Calculated properties

Compound  Symmetry  Method  Remark  Result
YPt2InP  P4/nmm  PET-MAD-S 1.6 (machine-learned potential)  -  cell volume V (Z = 2) 195.5 Å³
tetragonal V2Si  I4/mcm, #140  HSE03  -  cell volume V 155.5 Å³; number of formula units Z 4; volume per atom 12.96 Å³
tetragonal Li2Au2In  P41212, #92  r²SCAN  -  cell volume V (20 atoms) 329.2 Å³; volume per atom 16.46 Å³
orthorhombic Al3AsSb2  Imm2, #44  PET-MAD-S 1.6+D3(BJ) (machine-learned potential)  -  cell volume V 321.3 Å³; number of atoms in the cell 12
Ra2LaBiO6  R-3  PBEsol  -  cell volume V (hexagonal axes) 518.2 Å³; number of formula units Z 3; volume per atom 17.27 Å³
Ag3Sn  Pmm2  MS-B86bl  doubtful: it relaxed to a cell whose proportions differ from the given one's by over 8%  cell volume V 75.20 Å³; number of atoms in the cell 4
orthorhombic C3Si5  Pmm2, #25  GFN1-xTB (tight binding)  -  cell volume V 112.5 Å³; number of formula units Z 1
A15 V3Sb  Pm-3n, #223  PBE  -  cell volume V 119.9 Å³; number of formula units Z 2
tetragonal Ba2HfPbO6  P4/mmm, #123  PBE  -  cell volume V (10 atoms) 155.5 Å³
Th2SBr2  R-3m  rev-vdW-DF2  -  cell volume V (hexagonal axes, Z = 3) 424.9 Å³
trigonal magnesium germanium nitride (MgGeN2)  P3m1, #156  PBE+D3(BJ)  -  cell volume V (Z = 1) 47.95 Å³
cubic TaNb  Pm-3m, #221  r²SCAN  -  cell volume V 36.07 Å³; number of formula units Z 1
monoclinic Zn5Cd3S2Se4Te2  Cm, #8  PBEsol  -  cell volume V 800.8 Å³; number of formula units Z 2
tetragonal Sr2MnWO6  I4/m, #87  PBEsol  not the ground state  cell volume V 246.8 Å³; number of atoms in the cell 20
Cd4In2AsPN8  Pm  HSE06  -  cell volume V (16 atoms) 221.7 Å³; volume per atom 13.85 Å³
tetragonal Nb8Pd  I4/mmm, #139  SG4  -  cell volume V 309.8 Å³; number of formula units Z 2
Ti4S3Se3Te2  P3m1  r2SCAN+rVV10  -  cell volume V (12 atoms) 272.6 Å³
orthorhombic La4Cu4AsP3  Imm2, #44  PET-OMat-S (machine-learned potential)  -  cell volume V 490.8 Å³; number of formula units Z 2; volume per atom 20.45 Å³
hexagonal Ba3SrNb2O9  P63/mmc, #194  PET-OMat-S (machine-learned potential)  -  cell volume V 518.4 Å³; number of atoms in the cell 30; volume per atom 17.28 Å³
pyrite-type magnesium ditelluride  -  SevenNet-0 (machine-learned potential)  -  cell volume V 360.9 Å³; number of formula units Z 4
tetragonal Sc5Co2AuIn2  P4/mbm, #127  r²SCAN  -  cell volume V 390.8 Å³; number of atoms in the cell 20
hexagonal Zr3FeCo2Ga3  P-62m, #189  PBEsol  -  cell volume V 136.1 Å³; number of atoms in the cell 9; volume per atom 15.12 Å³
cubic VPt3  Pm-3m, #221  PBE  -  cell volume V 60.09 Å³; number of formula units Z 1
ZnTe  F-43m  bond-order (force field)  -  cell volume V 219.1 Å³; number of atoms in the cell 8; volume per atom 27.39 Å³
CaCd2C3N6  C2/m  MACE-MPA-0 (machine-learned potential)  -  cell volume V 340.0 Å³; number of atoms in the cell 24
Ru2RhAl  P2/m  PBEsol  -  cell volume V (4 atoms) 53.97 Å³
Ba3Cu6SiGe2  C2/m  HSE06  -  cell volume V 533.7 Å³; number of atoms in the cell 24
hcp Ag  P63/mmc  PET-OMAD-S (machine-learned potential)  -  cell volume V (2 atoms) 33.28 Å³
tetragonal TiNbIn2  P4/mmm, #123  r²SCAN  -  cell volume V 76.39 Å³; number of atoms in the cell 4; volume per atom 19.10 Å³
rhombohedral Ge3Bi2Te6  R-3m, #166  r2SCAN+rVV10  -  cell volume V (hexagonal axes) 1000 Å³; number of formula units Z 3
hexagonal Sc3NiCu2Al3  P-62m, #189  AM05  -  cell volume V (9 atoms) 143.9 Å³; volume per atom 15.99 Å³
TaN  P-62m  PBEsol  -  cell volume V 67.44 Å³; number of formula units Z 3